DFT results

compound, space group, system, theory, remark, result
Sr2TiO(PO4)2, "Cc, No. 9", -, r²SCAN, -, principal EFG component Vzz at the Ti site -9.51 ×10²¹ V/m²; electric field gradient asymmetry η at the titanium nucleus 0.04; Ti quadrupolar coupling magnitude 56.8 MHz; highest ν_NQR(Ti) 12.2 MHz
HgGaAlTeS2Se, P1, -, r²SCAN+D3(BJ), doubtful: it includes the strain energy of another functional's geometry, E_f -0.71 eV per atom
"largely disordered Tl3Ir/a-HfO2 stack, with 4.5 interfacial O atoms per nm²", -, -, r²SCAN with HSE06 band edges, a learned potential made the glass; doubtful, hole injection barrier 2.97 eV
KLiTeI6, "P312, No. 149", -, r²SCAN+rVV10 shifted to the HSE06 gap, -, long-wavelength refractive index 2.46; optical dielectric constant 6.04; real part of the complex refractive index at 589 nm 2.93; Δn(λ → ∞) 0.083; double refraction for 589 nm light 0.199; absorption threshold for vertical transitions at α = 1 μm⁻¹ 2.50 eV
ordered TlIn0.5Ga0.5Cl3, "R-3, No. 148", -, HSE, -, calculated band gap Eg 3.00 eV
cotunnite hafnia, "Pnma, No. 62", "fluorine on the oxygen site (FO), 4c site (0.48, 0.25, 0.84), most favorable growth conditions for this defect", r²SCAN with HSE06 band edges, further charges may be stable, formation energy in the +1 charge state with the Fermi level at the valence band maximum -4.02 eV
SrBiVO5, "P-1, No. 2", -, r²SCAN, -, F_vib including zero-point energy at 50 K 62 meV atom⁻¹; F_vib including zero-point energy at 100 K 59 meV atom⁻¹; F_vib including zero-point energy at 200 K 46 meV atom⁻¹; F_vib including zero-point energy at 298 K 25 meV atom⁻¹; F_vib including zero-point energy at 600 K -75 meV atom⁻¹; F_vib including zero-point energy at 1000 K -265 meV atom⁻¹
ScIrZn, "Cmcm, No. 63", -, r²SCAN, -, N(EF) with SOC 0.54 per eV per atom; cohesion energy calculated with SO coupling 4.70 eV per atom
LaPd4As3, P4/mmm, -, r²SCAN, -, Im ε_inter at ħω = 3 eV 10; Im ε_inter at ħω = 5 eV 6.9
ordered Mg0.5Zn0.5Se, "R3m, No. 160", "nitrogen on the selenium site (NSe), Wyckoff position 3a (0, 0, 0.62)", r²SCAN+rVV10 with HSE06 band edges, further charges may be stable, "0–0 transition energy for electron capture starting from charge state 0 2.22 eV; reorganisation energy λ for electron capture by a centre of charge 0 0.60 eV; ⟨ħω⟩ (e⁻ capture, initial q = 0) 17 meV; lower-bound estimate of the Huang–Rhys parameter S for electron trapping in charge state 0 35.4; classical barrier for electron capture by multiphonon emission at a center of charge 0 1.08 eV; PL peak position for radiative electron capture by the 0 charge state 1.61 eV"
Rb2HoBiS4, "P2/m, No. 10", -, r²SCAN+rVV10, -, V/N 27.5 Å3/atom
cubic PdCu3(110)/cubic YPtSb(110) stack, -, -, r²SCAN+rVV10, this method failed a lab check: work of separation, interface separation energy 2.59 J m⁻²
Sr2SiTe2Se2, "P21/m, No. 11", -, r²SCAN+rVV10, -, electron DOS mass mde 0.68 m₀; effective density of states at the conduction band edge at 300 K 1.4e+19 per cm³; gap to the next-higher conduction band 0.25 eV; hole mass 0.52 m₀; hole DOS effective mass 0.56 m₀; effective valence band density of states (300 K) 1.1e+19 per cm³
jamesonite (Pb4FeSb6S14), -, -, r²SCAN, -, energy separation to the next valence band of the same spin 0.53 eV
CaAgCuF6, "P-31c, No. 163", -, r²SCAN, -, energy separation to the next valence band of the same spin 0.00 eV
CaTiAs2, R-3m, -, r²SCAN, -, principal EFG component Vzz at the Ca site -0.13 ×10²¹ V/m²; electric field gradient asymmetry η at the calcium nucleus 0.00; Ca quadrupolar coupling magnitude 0.128 MHz; highest ν_NQR(Ca) 0.028 MHz; principal EFG component Vzz at the Ti site -1.42 ×10²¹ V/m²; electric field gradient asymmetry η at the titanium nucleus 0.00
V14MoAl, "P4/mmm, No. 123", -, r²SCAN, -, B0 145 GPa
RhPd6Ag, "P4/mmm, No. 123", -, r²SCAN + SOC, -, anisotropy constant K 0.96 MJ/m³; magnetocrystalline anisotropy energy 0.73 meV per magnetic atom; anisotropy field 6.9 T; magnetic hardness parameter κ 3.12; theoretical maximum energy product 25 kJ/m³; spin magnetization μ₀M 0.35 T
Zr2CuGa2, "C2/m, No. 12", -, r²SCAN, -, Im ε_inter at ħω = 3 eV 11; Im ε_inter at ħω = 5 eV 10
cubic PdSb2(111)/hexagonal MoS2(0001) stack, -, -, r²SCAN+rVV10, -, shortest interatomic distance across the interface 2.35 Å
CaZn10Al2, Fmmm, -, r²SCAN, -, ρ 6.07 g/cm^3; signed distance to the hull of all other phases (positive above) 50 meV atom⁻¹; cohesive energy 1.98 eV per atom; electronic density of states at the Fermi level N(EF) 0.22 per eV per atom
SrLaON, "R3m, No. 160", at a temperature of 300 K, r²SCAN, -, lattice thermal conductivity 5.7 W/(m K); lattice thermal conductivity without isotope scattering 5.7 W/(m K); phonon thermal conductivity for a grain size of 100 nm 4.2 W/(m K); lattice thermal diffusivity 2.8 mm²/s; isochoric heat capacity per unit volume 2.05 MJ/(m³ K); anharmonic phonon line width in % of frequency (heat-capacity-weighted average) 3.3
Ta2V2WCr, "P4mm, No. 99", -, HSE, -, lowest zone-center optical phonon frequency (negative if imaginary) -34.98 cm⁻¹
ordered Rb1.5Li0.5CuCl4, "C2/m, No. 12", -, r²SCAN+rVV10, -, hole effective mass along [010] 0.66 m₀
MoPt2-type WPt2, -, -, r²SCAN, -, "phonon-limited resistivity at 300 K along the most conductive direction (r2SCAN) 9.26 uOhm cm; resistivity ratio of the least conductive to the most conductive direction at the r2SCAN level 3.96; Ziman resistivity ρe-ph at T = 77 K (r²SCAN) 2.89 uOhm cm; temperature coefficient of resistivity (TCR) due to electron-phonon scattering at 300 K, calculated with r2SCAN 0.352 % per K; r2SCAN Drude scattering time τ at 300 K 8.2 fs; Drude plasma frequency calculated with r2SCAN 6.09 eV"
"glassy germanium-arsenic-tellurium (11 at.% Ge, 30 at.% As and 59 at.% Te)", -, -, r²SCAN+rVV10, a learned potential made the glass; this method failed its lab check; its conductivities tend to be low, Allen-Feldman thermal conductivity at 600 K 0.124 W/(m K)
ordered RbCu3Sn0.5Ge0.5, "R3m, No. 160", -, r²SCAN, -, ρ 5.670 g/cm^3; mean nearest-neighbour (NN) spacing 2.595 Å; cell parameter a 6.553 Å; c-axis lattice parameter 17.57 Å; avg. 1NN shell distance (Cu site) 2.506 Å
NaAgC2, P-6m2, -, LDA, -, ω_max(Γ) of the simulation cell 2005 cm⁻¹
Pb2RuO5, I4mm, -, r²SCAN+rVV10, -, me* in the ab plane 4.9 m₀; c-axis electron effective mass 4.2 m₀
Ta4Rh5Ir, "P-1, No. 2", -, r²SCAN, -, N(EF) 0.70 per eV per atom
CsTl2Mn3Cl9, "R-3m, No. 166", -, r²SCAN+U+rVV10, -, Néel temperature 71 K; mean-field estimate of the ordering temperature 139 K; paramagnetic Curie–Weiss temperature -151 K; bandwidth of the spin-wave dispersion 15 meV; speed of the fastest magnons 6.2 km/s; velocity of the slowest spin waves 3.7 km/s
Ga2Al2B3As7, R3m, -, r²SCAN, -, V/N 18.9 Å3/atom